Calculated properties

compound; symmetry; system; functional; remark; result
ordered Ga₀.₅Al₀.₅N; P4/mmm; biaxially strained by +2.4% in the (001) plane; PBEsol+D3; -; "elastic strain energy 13.21 meV per atom; direction-averaged in-plane stress σ_ip (positive for tension) 9.330 GPa"
GeSeSn₂Te₂; P3̄m1; biaxially strained by +0.8% in the (0001) plane; PBEsol; doubtful; elastic strain energy 0.552 meV per atom
FeIrP; Amm2; biaxially strained by -1% in the (001) plane; PET-OMat-S (machine-learned potential); -; "elastic strain energy 1.815 meV per atom; direction-averaged in-plane stress σ_ip (positive for tension) -2.301 GPa"
Cr3Si-type Nb₃Sb; -; under uniaxial strain of -2.4% in the [001] direction; PBEsol; -; "elastic strain energy 9.242 meV per atom; uniaxial tensile stress (negative in compression) -7.104 GPa"
rock-salt CaS; Fm-3m; +2.4% uniaxial strain along [001]; PET-OMAD-S (machine-learned potential); -; "elastic strain energy 4.587 meV per atom; uniaxial tensile stress (negative in compression) 2.623 GPa"
PSe; P3̄m1; ε = +2.25% along [112̄0], all other strain components zero; LDA; -; "elastic strain energy 4.543 meV per atom; uniaxial tensile stress (negative in compression) 3.311 GPa"
zinc-blende BeSe; F-43m; +2.4% uniaxial strain along [110], other dimensions held; MACE-MPA-0 (machine-learned potential); -; "elastic strain energy 4.786 meV per atom; uniaxial tensile stress (negative in compression) 3.517 GPa"
Mo; Im-3m; +3% shear strain between [110] and [001]; PET-OMAD-S (machine-learned potential); -; "elastic strain energy 3.329 meV per atom; shearing stress 2.306 GPa"